Computed values

Al0.4375In0.5625As/Al0.5625In0.4375As, (001) orientation, at the in-plane lattice constant of InP was studied in HSE06 + SOC, where its CBO (second layer − the first layer) equals 0.169 eV, its VBO (first layer − the second layer) equals 0.0661 eV, its calculated energy gap of the first layer equals 1.29 eV and its calculated energy gap of the second layer equals 1.53 eV.
Within HSE06 + SOC, Mg0.875Zn0.125S/Zn0.3125Mg0.6875S0.625Se0.375, (001) orientation, at the in-plane lattice constant of GaAs is found to have a CBO (second layer − the first layer) of -0.164 eV, a VBO (first layer − the second layer) of -0.588 eV, a calculated energy gap of the first layer of 4.251 eV and a calculated energy gap of the second layer of 3.500 eV.
CdSe/Zn0.1875Cd0.8125Se0.5625Te0.4375, (001) orientation, at the in-plane lattice constant of Zn0.125Cd0.875Se was studied in HSE06 + SOC, where its CBO (second layer − the first layer) equals 0.319 eV, its VBO (first layer − the second layer) equals -0.513 eV, its calculated energy gap of the first layer equals 1.37 eV and its calculated energy gap of the second layer equals 1.18 eV.
Within HSE06 + SOC, Ge0.40625Si0.59375/Sn0.0625Si0.9375, (001) orientation, at the in-plane lattice constant of Si0.71875Ge0.28125 is found to have a CBO (second layer − the first layer) of -0.179 eV, a VBO (first layer − the second layer) of 0.175 eV, a calculated energy gap of the first layer of 0.967 eV and a calculated energy gap of the second layer of 0.963 eV.
Within HSE06 + SOC, Ga0.8125Al0.1875N/Ga0.125Al0.875N, (0001) orientation, at the in-plane lattice constant of Ga0.8125Al0.1875N is found to have a CBO (second layer − the first layer) of 0.906 eV, a calculated energy gap of the first layer of 3.60 eV and a calculated energy gap of the second layer of 4.90 eV.
Within HSE06 + SOC, Mg0.5625Zn0.4375Se/CdSe0.1875S0.8125, (110) orientation, at the in-plane lattice constant of InP is found to have a CBO (second layer − the first layer) of -0.830 eV, a VBO (first layer − the second layer) of -0.043 eV, a calculated energy gap of the first layer of 2.787 eV and a calculated energy gap of the second layer of 1.914 eV.
NaTaO3/NaNb0.5Ta0.5O3, (001) orientation, at the in-plane lattice constant of SrTiO3 was studied in a dielectric-dependent hybrid + SOC (remark: this method failed a lab check: barrier for electrons), where its CBO (second layer − the first layer) equals -0.421 eV.
GaSb/In0.375Ga0.625As0.3125Sb0.6875 on GaSb(110) was studied in HSE06 + SOC, where its CBO (second layer − the first layer) equals -0.397 eV, its VBO (first layer − the second layer) equals 0.116 eV, its calculated energy gap of the first layer equals 0.593 eV and its calculated energy gap of the second layer equals 0.312 eV.